Y8HfN11 (P4mm) by r2SCAN → conventional cell volume (Z = 1) 296.2 Å³
Cd2(PO4)(OH) (P21/m) by r²SCAN+rVV10 → conventional cell volume 216.9 Å³, number of formula units Z 2, volume per atom 12.05 Å³
SbPO<sub>4</sub> (P2<sub>1</sub>/m) by PBE+D3(BJ) → conventional cell volume 164.5 Å³, number of atoms in the cell 12
Ni<sub>4</sub>Sr<sub>2</sub>GeSi (P-3m1) by PET-OMat-S (machine-learned potential) → conventional cell volume 151.6 Å³, number of formula units Z 1, volume per atom 18.94 Å³
Cd<sub>3</sub>Nb<sub>2</sub>Sb<sub>4</sub> (P-43m) by r2SCAN → conventional cell volume 263.0 Å³, number of atoms in the cell 9, volume per atom 29.22 Å³
Ta5CrC6 (Cmmm) by PBE → conventional cell volume 262.7 Å³, number of formula units Z 2
Si<sub>3</sub>GeSn<sub>2</sub> (P3m1) by GFN1-xTB (tight binding) → conventional cell volume (Z = 2) 306.7 Å³, volume per atom 25.56 Å³
Ag2Pd3 (Fmmm) by EAM (force field) → conventional cell volume (20 atoms) 310.5 Å³, volume per atom 15.53 Å³
TaFeO<sub>4</sub> (C2/m) by PBEsol → conventional cell volume 306.7 Å³, number of formula units Z 4, volume per atom 12.78 Å³
TlBaO<sub>6</sub>I (P312) by r²SCAN-L → conventional cell volume 151.0 Å³, number of atoms in the cell 9
MoNbS2Se2 (P-6m2) by PBE+D3(BJ) → conventional cell volume 114.5 Å³, number of formula units Z 1
YbCa<sub>2</sub>O<sub>3</sub> (P-3m1) by r2SCAN → conventional cell volume 82.50 Å³, number of atoms in the cell 6, volume per atom 13.75 Å³
InP (P63/mmc) by r2SCAN → conventional cell volume 84.19 Å³, number of atoms in the cell 4
PdAu<sub>2</sub>Cr (P4/mmm) by r2SCAN → conventional cell volume (Z = 1) 64.70 Å³, volume per atom 16.17 Å³
Zr<sub>3</sub>C<sub>2</sub>N (I4/mmm) by r2SCAN → conventional cell volume (Z = 2) 153.0 Å³
MoTaS<sub>4</sub> (Pm) by rev-vdW-DF2 → conventional cell volume (6 atoms) 110.3 Å³
Sn<sub>4</sub>Ca (I4/m) by r2SCAN → conventional cell volume 276.1 Å³, number of formula units Z 2
ordered Si<sub>0.5</sub>Sn<sub>0.5</sub> (P6<sub>3</sub>mc) by HSE06 → conventional cell volume 325.2 Å³, number of atoms in the cell 12
IrZr (P2<sub>1</sub>/m) by r2SCAN → conventional cell volume 72.44 Å³, number of formula units Z 2, volume per atom 18.11 Å³
ZrSiO<sub>4</sub> (Cmmm) by SevenNet-0 (machine-learned potential) → conventional cell volume 126.3 Å³, number of atoms in the cell 12
MoTiLi<sub>2</sub>O<sub>6</sub> (R3) by PET-OMAD-S (machine-learned potential) → conventional cell volume (hexagonal axes) 298.4 Å³, number of formula units Z 3
Pb<sub>15</sub>AgTe<sub>24</sub> (P1) by r²SCAN+rVV10 → conventional cell volume 1338 Å³, number of formula units Z 1
PtSrP (P6<sub>3</sub>/mmc) by vdW-DF3-opt2 → conventional cell volume 130.7 Å³, number of formula units Z 2
In3AlN3As (Pm) by r2SCAN → conventional cell volume 140.1 Å³, number of formula units Z 1